First-principles data

r2SCAN predicts that Ir4RhV in Cmmm, No. 65 has a bulk modulus B_0 of 340 GPa. r²SCAN+rVV10 predicts that In2Ba4Se2S5 in P4/mbm, No. 127 (calculated at 600 K) has a lattice thermal conductivity κ_L in the a direction of 0.73 W/(m·K), a phonon thermal conductivity along b of 0.73 W/(m·K) and a c-axis phonon thermal conductivity k_ph of 0.75 W/(m·K).